NiPt₆In in No. 123 by r2SCAN meta-GGA -> magnetic moment 0.00 μB/atom